Computed values

- trigonal Zr(SeO₃)₂ (space group P3̄m1, no. 164): r2SCAN+rVV10 shifted to the HSE06 gap long-wavelength refractive index 1.89, clamped-ion dielectric permittivity ε(∞) 3.58, optical constant n at 589 nm 1.93, birefringence in the long-wavelength limit 0.211, Δn at 589 nm 0.229, Abbe coefficient 32
- Sr3Ag8 (space group Immm): r2SCAN meta-GGA plasma energy ħω_p 4.51 eV, rms band velocity at the Fermi level 7.54 ×10⁵ m/s, λ × ρ_0 19.4 ×10⁻¹⁶ Ω m², lowest Drude plasma frequency 3.73 eV, maximum plasma frequency 4.99 eV, best-axis ρλ 15.8 ×10⁻¹⁶ Ω m²
- orthorhombic TiNiP₂ (space group Pnma, no. 62): r2SCAN meta-GGA elastic shear modulus 95.0 GPa, modulus of elasticity in tension 237 GPa, Poisson's ratio σ 0.24, ρ 5.29 g/cm^3, bulk modulus 153 GPa, universal anisotropy index (5G_V/G_R + K_V/K_R − 6) 0.24
- rhombohedral KTl₂InBr₆ (space group R3̄, no. 148): r2SCAN+rVV10 mean Bader basin volume V_Bader of K 21.6 Å^3, mean Bader basin volume V_Bader of Tl 35.9 Å^3, mean Bader basin volume V_Bader of In 14.9 Å^3, mean Bader basin volume V_Bader of Br 39.5 Å^3
- ScNbO4 (space group C2/c): r2SCAN meta-GGA ratio of bulk modulus to shear modulus 3.04, P-wave velocity V_P 6.85 km/s, shear sound velocity 3.27 km/s, average speed of sound 3.68 km/s, Θ_D 493 K, κ_L,min 1.5 W/(m K)
- tetragonal Nb₃Te₂ (space group I4/mmm, no. 139): r2SCAN+rVV10 C11 207 GPa, C12 69.2 GPa, C13 23.5 GPa, C33 60.3 GPa, C44 11.0 GPa, C66 78.7 GPa
- cubic NaBrO₃ (space group P2₁3, no. 198): r2SCAN meta-GGA heat capacity per unit mass at constant volume and 298 K 0.653 kJ/(kg K)
- Sr6N2Te3 (space group R-3c): r2SCAN+rVV10 per-axis rms displacement of Sr atoms from equilibrium at 0 K 0.044 angstrom, per-axis rms displacement of N atoms from equilibrium at 0 K 0.063 angstrom, per-axis rms displacement of Te atoms from equilibrium at 0 K 0.041 angstrom
- hexagonal Sr₄Ta₂O₉ (space group P6₃/m, no. 176): r2SCAN meta-GGA Fröhlich coupling constant α for electrons 4.51, E_b (electron polaron) 218 meV, mean LO phonon frequency ω_LO 46 meV
- Zr3Ti3BBi2 (space group P-62m): r2SCAN meta-GGA net magnetic moment μ 0.00 μ_B/atom
- orthorhombic La₅GeBi₂ (space group Pnma, no. 62): r2SCAN+rVV10 D(E_F) with spin-orbit interaction 0.62 per eV per atom
- tetragonal Bi₃InTe₄ (space group I4/mmm, no. 139): r2SCAN+rVV10 bare intraband plasma frequency ħω_p 6.32 eV, lowest unscreened intraband plasma energy over electric-field directions 5.48 eV, lowest plasmon energy 14.80 eV, negative of the ratio of the real to the imaginary part of the permittivity at 633 nm 0.65, percentage of solar radiation absorbed by an opaque slab 22 %, T_lum (film thickness 10 nm) 20 %